Computed values

formula  space group  method  result
HfTiHg  P4/nmm  optB88-vdW  cell volume (6 atoms) 120.9 Å³
ErNbAl4  F-43m  MACE-MPA-0 (machine-learned potential)  conventional cell volume (Z = 4) 426.0 Å³
Sr3Zn2O5  Cmcm  DFT (r2SCAN)  unit cell volume 615.2 Å³; number of formula units Z 4
Ti2Ta2Si3Ge  Pmm2  PET-OMat-S (machine-learned potential)  unit cell volume 126.9 Å³; number of formula units Z 1; volume per atom 15.86 Å³
LaGa2AlN4  P3121  DFT (r2SCAN)  cell volume (24 atoms) 306.2 Å³
AlAs3Ga3Sb  P3m1  r2SCAN+rVV10  volume of the unit cell 192.2 Å³; number of formula units Z 1
Li4Hg2P2Se  P-3m1  r2SCAN+rVV10  volume of the conventional unit cell 169.0 Å³; number of formula units Z 1; volume per atom 18.78 Å³
InSbSe3  C2/m  r2SCAN+D3(BJ)  cell volume V 522.0 Å³; number of atoms in the cell 20
Ge3PtSr  I4mm  DFT-PBEsol  volume of the conventional unit cell 202.2 Å³; number of atoms in the cell 10
Hf2S6Zr  C2/m  PBE+D3(BJ)  unit cell volume (18 atoms) 388.9 Å³
anatase HfO2  -  SevenNet-l3i5 (machine-learned potential)  unit cell volume 169.9 Å³; number of formula units Z 4
La2Pt2Au  P4/mbm  DFT-PBEsol  cell volume (10 atoms) 230.0 Å³